[MACE-MPA-0 (machine-learned potential)] hafnium orthosilicate (F-43m): cell volume (24 atoms) = 561.5 Å³
[DFT (r2SCAN)] Ga3 O4 (R3m): cell volume (hexagonal axes) = 982.0 Å³, number of formula units Z = 12, volume per atom = 11.69 Å³
[SevenNet-0+D3(BJ) (machine-learned potential)] CO2 (Pnma): cell volume (Z = 4) = 165.3 Å³
[MACE-MPA-0 (machine-learned potential)] PdSi2 (Pnnm): cell volume = 96.64 Å³, number of formula units Z = 2, volume per atom = 16.11 Å³
[DFT (r2SCAN)] YNi4Zn8 (I4/mmm): cell volume = 356.7 Å³, number of formula units Z = 2
[r2SCAN+rVV10] CaPdSb (Pnma): cell volume = 267.8 Å³, number of formula units Z = 4
[DFT (r2SCAN)] RbLi3SiO4 (P-1): cell volume (18 atoms) = 213.8 Å³
[DFT (PBEsol)] Cu2 Nb1 O6 Ta1 (R-3): cell volume (hexagonal axes) = 328.0 Å³, number of formula units Z = 3
[r2SCAN+rVV10] Ag1 C4 N4 Ni1 (Cmcm): cell volume = 632.6 Å³, number of formula units Z = 4, volume per atom = 15.82 Å³
[PBE+D3(BJ)] PAsO4 (Pnma): cell volume (24 atoms) = 309.1 Å³
[DFT (PBE)] Au1 Be1 Nb5 Pt1 (Fmmm): cell volume = 1074 Å³, number of formula units Z = 8
[SevenNet-0 (machine-learned potential)] Rh2 Ta1 (P-1): cell volume (Z = 2) = 92.62 Å³